Calculated properties

monoclinic Pd$_5$Ta in C2/m, no. 12 / r2SCAN / compression modulus 212 GPa
cubic LaN(100) covered by orthorhombic AlGaN$_2$(010) [wurtzite (10-10)], lattice match 2 / r2SCAN+rVV10 / ideal work of separation (W$_{sep}$) 1.34 J/m2 / d$_{min}$ (film–substrate) 1.99 angstrom / interface dipole Δ 2.06 eV
SnNb2O6 in C2/c, (001) surface, 11.1 Å film / HSE03 / calculated lowest direct band-gap energy E$_{dir}$ 3.042 eV
cubic ZnSe(110)/hexagonal MoSe$_2$(0001) interface / r2SCAN+rVV10 with HSE06 band edges / VBO (ZnSe − MoSe$_2$) -0.749 eV / CBO (ZnSe − MoSe$_2$) 0.191 eV
monoclinic C$_{11}$H$_8$Br$_2$N$_4$ in Cc, no. 9 / r2SCAN+rVV10 / E_above_hull 331 meV per atom / cohesive energy 4.99 eV atom⁻¹ / volumetric mass density 2.09 g/cm^3
ZrFeRuSn in F-43m / r2SCAN+rVV10 / formation enthalpy -0.35 eV atom⁻¹
rock-salt TaC in Fm-3m / HSE12 / calculated bandgap energy 0.00 eV
YBCO-247 (Ba4Y2Cu7O15) / r2SCAN / shortest Cu–O distance 1.82 angstrom / shortest Y–O distance 2.38 angstrom / shortest Ba–O distance 2.73 angstrom
orthorhombic barium germanate in P2$_1$2$_1$2$_1$, no. 19 / r2SCAN / formation enthalpy -2.49 eV atom⁻¹
anatase titanium dioxide, pair made of Nb on the Ti site and a Ti vacancy defect (Nb$_{\mathrm{Ti}}$–Vac$_{\mathrm{Ti}}$) / HSE06 (remark: the host may rearrange around Nb_Ti–v_Ti(+2); shallow levels aren't counted) / upper limit of the stable charge-state range 2 e
tetragonal Cd$_2$GeN$_4$Si in I$\bar{4}$, no. 82 / PET-OMat-S (machine-learned potential) / lowest ω$_{opt}$(Γ) (< 0 if imaginary) 115.3 1/cm
hexagonal O$_9$Sb$_2$Si$_3$ in P6$_3$/m, no. 176 / r2SCAN+D4 / volumetric mass density 4.15 g/cm^3 / energy above the lowest-energy combination of other phases -6 meV per atom
FeNi5 in C2/m / EAM (force field) / compression modulus 167 GPa
W2FePt in I4/mmm / r2SCAN / plasma frequency 4.88 eV / v$_F$,rms 5.64 ×10⁵ m/s / ρ$_0$ × λ 13.0 ×10⁻¹⁶ Ω m² / minimum plasma energy ħω_p 3.21 eV / highest plasma frequency ω$_p$ in any direction 5.53 eV / figure of merit ρλ along the optimal transport axis 10.7 ×10⁻¹⁶ Ω m²
rhombohedral PRbSn in R3m, no. 160 / PBEsol / lowest ω$_{opt}$(Γ) (< 0 if imaginary) 73.40 1/cm
monoclinic Cu$_5$O$_4$Y in P2/c, no. 13 / r2SCAN / atomic volume 13.4 Å^3/atom
orthorhombic AgSbZn in Aem2, no. 39 / HSE06 / calculated bandgap energy 0.00 eV
cubic S$_3$SeZn$_4$ in P$\bar{4}$3m, no. 215, S self-interstitial (S$_{\mathrm{i}}$), in the growth environment that most promotes this defect / r2SCAN with HSE06 band edges / midgap formation energy 2.26 eV
orthorhombic RhRuV$_6$ in Cmmm, no. 65 / r2SCAN (remark: metallic, and in good metals electrons carry most of the heat) / ratio of bulk modulus to shear modulus 2.57 / P-wave velocity V$_P$ 6.68 km/s / shear-wave speed c$_s$ 3.38 km/s / Debye sound velocity v$_D$ 3.79 km/s / θ$_{Debye}$ 478 K / minimum phonon thermal conductivity 1.3 W/(m K)
orthorhombic Mo$_3$Ta$_2$W in Cmmm, no. 65 / r2SCAN / formation enthalpy -0.17 eV atom⁻¹
tetragonal IrPdSi$_2$Y in I$\bar{4}$m2, no. 119 / r2SCAN / per-atom electron population of the occupied Si(3p) states 2.9 / mean energy of the filled silicon 3p states measured from the Fermi level -4.32 eV
cubic Ge(110) covered by tetragonal AlInP$_2$(100) [zincblende (110)] / r2SCAN+rVV10 / ideal work of separation (W$_{sep}$) 2.25 J/m2 / d$_{min}$ (film–substrate) 2.36 angstrom / interface dipole Δ -0.159 eV
trigonal HfN$_2$Zn in P3m1, no. 156 / derived from AMSET without the carriers' screening of phonons (r2SCAN's bands fitted to HSE06's, with spin-orbit coupling), and from the phonons' Boltzmann equation (r2SCAN) / maximum p-type thermoelectric figure of merit at 600 K (κ$_L$ scaled from 300 K) 0.106
monoclinic Ac$_2$CsIO$_8$ in P2/m, no. 10 / r2SCAN / electron effective mass m* 0.82 m_0
pyrochlore lanthanum hafnate in Fd$\bar{3}$m, no. 227, holes / HSE06 with spin–orbit coupling / thermoelectric power (TEP) at 600 K with doping of 1e+18 per cubic centimetre 713 μV/K / thermoelectric power (TEP) at 600 K with doping of 1e+19 per cubic centimetre 515 μV/K / thermoelectric power (TEP) at 600 K with doping of 1e+20 per cubic centimetre 322 μV/K / thermoelectric power (TEP) at 600 K with doping of 1e+21 per cubic centimetre 159 μV/K
chalcopyrite silver aluminum selenide in I$\bar{4}$2d, no. 122, temperature: 300 / HSE06 / lattice thermal conductivity along the most conductive direction at room temperature from the Boltzmann transport equation with HSE06 1.20 W/(m K) / isotropic average of κ$_l$ at room temperature in the absence of isotopic disorder (HSE06 Boltzmann transport calculation) 1.14 W/(m K) / relative contribution of four-phonon processes to the scattering of heat-carrying modes at room temperature, from the Boltzmann transport equation with HSE06 27.4 % / phonon mean free path at which the normalized cumulative κ$_L$ reaches 0.5 (BTE with HSE06, T = 300 K) 29.2 nm / κ$_{lat}$ (a axis, 300 K, HSE06 BTE) 1.20 W/(m K) / κ$_{ph}$,b (300 K, HSE06 BTE) 1.20 W/(m K)
orthorhombic Ge$_2$Si in C222$_1$, no. 20 / r2SCAN / atomic volume 20.0 Å^3/atom
monoclinic O$_4$TiTl$_4$ in P2$_1$/c, no. 14 / r2SCAN+rVV10 / magnetic moment per atom 0.00 Bohr magnetons per atom
orthorhombic AgBaSe$_3$Y in Cmcm, no. 63 / r2SCAN+rVV10 / shortest Ag–Se distance 2.61 angstrom / shortest Y–Se distance 2.89 angstrom / shortest Ba–Se distance 3.22 angstrom
monoclinic IrO$_4$Y(10$\bar{1}$) in P2$_1$/c, no. 14, terminated by half a plane of O, with half a plane of O and O beneath / r2SCAN / perpendicular relaxation of the outermost oxygen atoms away from the slab's central plane -0.32 angstrom
LaMgSn in P4/nmm / r2SCAN / average Bader charge of La 1.20 e / average Bader charge of Mg 1.43 e / average Bader charge of Sn -2.63 e
monoclinic AuCd$_2$Li$_3$O$_6$ in C2/m, no. 12 / r2SCAN shifted to the HSE06 gap / 589 nm refractive index for polarization 52° off the c-axis 2.31 / index of refraction at 589 nm along a principal axis tilted 33° from a 2.34 / refractive index along the b axis at 589 nm 2.38